NiCo8Si4B2 [No. 121]
functional: r²SCAN
modulus of rigidity (G): 113 GPa
Young's modulus E: 291 GPa
Poisson's ratio ν: 0.29
mass per unit volume: 7.34 g/cc
incompressibility K: 230 GPa
A_U: 0.02

Ti4Ba2O9F2 [No. 12]
functional: r2SCAN shifted to the HSE06 gap
refractive index n for 589 nm light polarised normal to (001): 2.13
real part of the refractive index for E ∥ b at 589 nm: 2.14
index of refraction for a-polarized light (589 nm): 2.20

InK3I4 [No. 139]
functional: r²SCAN
lowest ω_opt(Γ) (< 0 if imaginary): 13.11 cm⁻¹
mean clamped-ion dielectric constant: 3.573
static refractive index n(0) averaged over directions: 1.890

Rb8Ga5H15 [Fd-3]
functional: r²SCAN
bulk elastic modulus: 13 GPa

cubic Na2O(111) on top of TiO2(101) [I4_1/amd]
functional: r2SCAN+rVV10
work per unit area to separate the interface into two free surfaces: 1.00 J/m²
minimum interfacial distance: 1.73 Å
interfacial dipole: -2.38 eV

Ba3SiS5 [No. 62]
functional: the Bethe-Salpeter equation (on r2SCAN's bands)
BSE binding energy of the lowest singlet exciton: 0.396 eV
splitting between the lowest singlet and the lowest bright exciton: 219 meV
energy difference ΔE between the first non-dark singlet state and the lowest singlet state: 0.000 meV
singlet–triplet exchange splitting of the lowest exciton: 66.6 meV

Rb2Pa2S5 [Cmce]
functional: r2SCAN+rVV10
Rb 4p electron count per atom (filled states): 6.0
Rb 4p-band center vs. VBM (occupied states): -12.16 eV
Pa 6d electron count per atom (filled states): 2.5
Pa 5f electron count per atom (filled states): 1.7
Pa 5f-band center vs. VBM (occupied states): -1.88 eV
S 3p electron count per atom (filled states): 4.6

Sn2CaAs [No. 123], fixed CaSn2Sb cell
functional: SOGGA
lowest ω_opt(Γ) (< 0 if imaginary): 31.59 cm⁻¹